Calculated properties

compound & symmetry & functional & remark & result & lab value \\
\hline
CuZnV2O7 & C2 & HSE06 hybrid DFT & - & high-frequency dielectric constant 3.96; refractive index 1.99; optical anisotropy Δn 0.127; sub-bandgap reflectance 0.110; electronic polarisability 17.2 Å³ per formula unit & - \\
hexagonal BaSb & P$\bar{6}$m2 & HSE06 hybrid DFT & - & high-frequency dielectric constant 9.72; refractive index 3.12; optical anisotropy Δn 1.536; sub-bandgap reflectance 0.265; electronic polarisability 15.2 Å³ per formula unit & - \\
double perovskite Sr$_{2}$LuIrO$_{6}$ & - & HSE06 hybrid DFT & - & high-frequency dielectric constant 5.65; refractive index 2.38; optical anisotropy Δn 0.072; sub-bandgap reflectance 0.166; electronic polarisability 19.4 Å³ per formula unit & - \\
Na$_{3}$Li$_{3}$Fe$_{2}$F$_{12}$ fluoride garnet & - & HSE06 hybrid DFT & - & high-frequency dielectric constant 2.03; refractive index 1.42; optical anisotropy Δn 0.000; sub-bandgap reflectance 0.031; electronic polarisability 14.2 Å³ per formula unit & - \\
Pb3Zn3(TeO6)(PO4)2 & P321 & r2SCAN meta-GGA & - & high-frequency dielectric constant 3.71; ionic dielectric constant 16.1; refractive index 1.93; optical anisotropy Δn 0.019; sub-bandgap reflectance 0.100; electronic polarisability 36.0 Å³ per formula unit & Pb3Zn3(TeO6)(PO4)2 (kuksite, Cmmm): refractive index = 1.971 (at 589 nm, least principal value) \\
tetragonal LiNH$_{2}$ & - & HSE06 hybrid DFT & - & high-frequency dielectric constant 2.53; refractive index 1.59; optical anisotropy Δn 0.010; sub-bandgap reflectance 0.052; electronic polarisability 2.53 Å³ per formula unit & - \\
RbFeS2 & Immm & r²SCAN+rVV10 and HSE06 & has imaginary modes & high-frequency dielectric constant 4.53; ionic dielectric constant 3.43; refractive index 2.13; optical anisotropy Δn 0.523; sub-bandgap reflectance 0.130; electronic polarisability 13.4 Å³ per formula unit & - \\
tetragonal AgHg$_{2}$AlS$_{4}$ & I$\bar{4}$2m & r2SCAN meta-GGA & - & high-frequency dielectric constant 6.97; ionic dielectric constant 8.99; refractive index 2.64; optical anisotropy Δn 0.031; sub-bandgap reflectance 0.203; electronic polarisability 29.9 Å³ per formula unit & - \\
tetragonal MnCrAsO$_{6}$ & P4$_{2}$nm & HSE06 hybrid DFT & - & high-frequency dielectric constant 5.79; refractive index 2.41; optical anisotropy Δn 0.200; sub-bandgap reflectance 0.170; electronic polarisability 12.4 Å³ per formula unit & - \\
orthorhombic Ag$_{3}$TaSe$_{2}$S$_{2}$ & Cmm2 & HSE06 hybrid DFT & - & high-frequency dielectric constant 4.61; refractive index 2.15; optical anisotropy Δn 0.025; sub-bandgap reflectance 0.133; electronic polarisability 29.2 Å³ per formula unit & - \\
tetragonal CsMnF$_{4}$ & P4/n & HSE06 hybrid DFT & - & high-frequency dielectric constant 2.43; refractive index 1.56; optical anisotropy Δn 0.010; sub-bandgap reflectance 0.048; electronic polarisability 7.77 Å³ per formula unit & - \\
monoclinic HgBeS$_{2}$ & Cm & HSE06 hybrid DFT & - & high-frequency dielectric constant 6.30; refractive index 2.51; optical anisotropy Δn 0.142; sub-bandgap reflectance 0.185; electronic polarisability 11.8 Å³ per formula unit & - \\
triclinic DyMoO$_{4}$Br & P$\bar{1}$ & r2SCAN meta-GGA & - & high-frequency dielectric constant 3.78; ionic dielectric constant 7.07; refractive index 1.94; optical anisotropy Δn 0.106; sub-bandgap reflectance 0.103; electronic polarisability 14.2 Å³ per formula unit & - \\
Rb2TlNpS4 & P2/m & r²SCAN+rVV10 shifted to the HSE06 gap & - & high-frequency dielectric constant 10.0; α$_{dir}$(589 nm) 16 per μm; maximum theoretical PV efficiency for a 0.5-micrometer-thick absorber (direct absorption only) 14.4 % & - \\
tetragonal Cs$_{3}$CdH$_{5}$ & I4/mcm & r2SCAN meta-GGA & - & high-frequency dielectric constant 3.08; ionic dielectric constant 5.32; refractive index 1.76; optical anisotropy Δn 0.026; sub-bandgap reflectance 0.075; electronic polarisability 21.8 Å³ per formula unit & - \\
monoclinic La(CN$_{2}$)Cl & P2$_{1}$/m & HSE06 hybrid DFT & - & high-frequency dielectric constant 4.20; refractive index 2.05; optical anisotropy Δn 0.390; sub-bandgap reflectance 0.119; electronic polarisability 9.91 Å³ per formula unit & - \\
tetragonal GaSnMoO$_{6}$ & P4$_{2}$nm & r²SCAN+U and HSE06 & - & high-frequency dielectric constant 5.05; ionic dielectric constant 21.5; refractive index 2.25; optical anisotropy Δn 0.152; sub-bandgap reflectance 0.147; electronic polarisability 13.6 Å³ per formula unit & - \\
MoPO4 & Cmcm & HSE06 hybrid DFT & - & high-frequency dielectric constant 3.51; refractive index 1.87; optical anisotropy Δn 0.100; sub-bandgap reflectance 0.092; electronic polarisability 7.72 Å³ per formula unit & - \\
monoclinic RhSbAs & P2$_{1}$/c & r2SCAN meta-GGA & - & high-frequency dielectric constant 25.8; ionic dielectric constant 8.81; refractive index 5.08; optical anisotropy Δn 0.520; sub-bandgap reflectance 0.450; electronic polarisability 12.6 Å³ per formula unit & - \\
orthorhombic La$_{5}$Y$_{3}$O$_{12}$ & I2$_{1}$2$_{1}$2$_{1}$ & r2SCAN meta-GGA & - & high-frequency dielectric constant 3.93; ionic dielectric constant 12.0; refractive index 1.98; optical anisotropy Δn 0.004; sub-bandgap reflectance 0.109; electronic polarisability 40.3 Å³ per formula unit & - \\
orthorhombic SrSi$_{6}$N$_{8}$ & Imm2 & r2SCAN meta-GGA & - & high-frequency dielectric constant 4.30; ionic dielectric constant 8.49; refractive index 2.07; optical anisotropy Δn 0.054; sub-bandgap reflectance 0.122; electronic polarisability 22.0 Å³ per formula unit & - \\
Mg3B7O13F & R3c & r2SCAN meta-GGA & - & high-frequency dielectric constant 2.57; ionic dielectric constant 3.44; refractive index 1.60; optical anisotropy Δn 0.025; sub-bandgap reflectance 0.054; electronic polarisability 17.9 Å³ per formula unit & - \\
crednerite CuMnO$_{2}$ & - & HSE06, on the structure from r²SCAN+U & - & high-frequency dielectric constant 5.73 & - \\
orthorhombic BiMnO$_{3}$ & Pnma & HSE06 hybrid DFT & - & high-frequency dielectric constant 7.07; refractive index 2.66; optical anisotropy Δn 0.141; sub-bandgap reflectance 0.206; electronic polarisability 9.67 Å³ per formula unit & - \\